| compound | space group | system | method | result | observed |
|---|---|---|---|---|---|
| Y2Os5B2 | R-3m | - | GGA-PBE | net magnetization 0.00 μB per atom | - |
| Ca2FeTaO6 | R3 | double counting: following, kelvin: 600 | PBEsol+DMFT at 600 K, paramagnetic | paramagnetic DMFT band gap 3.6 eV; largest long-time local moment (z component, paramagnetic DMFT) 4.7 μB; maximum DMFT instantaneous local moment √⟨m_z²⟩ 4.72 μB | - |
| SrPd2P2 | Fmmm | - | GGA-PBEsol | density of electronic states g(E) within roughly 0.4 eV on either side of the Fermi level 0.387 states/eV per atom; isotropic shear modulus μ (Hill approximation) 57.02 GPa; VRH-averaged elastic modulus E 147.4 GPa; Poisson's ratio (Voigt–Reuss–Hill average) 0.293; vL (polycrystal) 5.267 km s⁻¹; transverse sound velocity vt of the polycrystalline aggregate 2.852 km s⁻¹ | - |
| NiSi2 | Fm-3m | -1.5% strain applied along the [001] axis | GGA-PBEsol | resistivity ρ at 300 K 11.1 micro-ohm cm | unstrained NiSi2 (Fm-3m): resistivity 50 μΩ cm |
| ZrSi2O6 | C222 | -2.4% biaxial strain in the (001) plane | HSE06@PBE | calculated direct band gap 6.904 eV | - |
| Y3Fe9Co2B4 | P6/mmm | - | r²SCAN | net magnetization 0.62 μB per atom | - |
| KVTeO6 | C2 | - | r²SCAN | net magnetization 0.00 μB per atom | - |
| BiSBr | C2/m | - | r²SCAN+rVV10 | calculated Kane energy at the minimum direct band gap 0.00 eV; calculated offset of the absorption edge above Eg 0.49 eV | - |